At the r²SCAN with HSE06 band edges level, a silver monovacancy in monoclinic AgSbS2 (space group C2/c) (reduced coordinates (0, 0.49, 0.25), position 4e) shows a transition level above valence band (+1/-1) of 0.19 eV and a transition level below conduction band (+1/-1) of 1.93 eV.

At the r2SCAN level, L21 MnCo2As shows a density of 8.72 g/cm³, an energy above competing phases of 60 meV/atom, a cohesive energy of 4.08 eV/atom and a states at Fermi level of 0.28 per eV per atom.

According to HSE06, PaIBr2 (space group Imm2) has a theoretical band gap of 1.25 eV.

At the r²SCAN+rVV10 level, 21.2In2O3·31.5ZnO·24.2WO3·23SnO2 glass (remark: a learned potential made the glass) shows a density of 6.75 g/cm³.

According to PBEsol, TlSbF4 (space group C2) (remark: doubtful) has a hole mass (harmonic mean over directions) of 2.630 m_e.

According to r2SCAN, Nb10Ge6S (space group P-31m) has an electrons per atom (filled shells, S 3p) of 4.1 and a band centre from the Fermi level (filled shells, S 3p) of -6.81 eV.

According to PBEsol, Ba3SrV2O8 (space group Amm2) has a formation energy of -2.83 eV per atom.

According to r²SCAN + SOC, Ba2NBr (space group R-3m) (remark: The undoped crystal's own electrons and holes change the coefficient by 10 μV/K or more up to 10¹⁸ per cm³ at 900 K, and the second set's often at heavier doping and lower temperature too. Those values hang on the gap, and on giving electrons and holes the same relaxation time. r2SCAN usually makes a gap too narrow. HSE06 gives these bands a gap of 1.90 eV) has a undoped conductivity over relaxation time (900 K) of 0.011 ×10¹⁸ per Ω m s.